Simulation summary

Formula & Space group & System & Theory & Remark & Result \\
\hline
β-Si3N4 & P63/m & Al on Si's site next to Ge on Si's site & DFT-HSE06 & Al_Si–Ge_Si(-3) has rearranged away from the named sites; some electrons of Al_Si–Ge_Si(-3) may be the host's own & μ$_{spin}$(q = -3) 0 μ_B \\
BaLaPt & P-3m1, no. 164 & - & r2SCAN+rVV10 & - & E$_{form}$ -0.71 eV/atom \\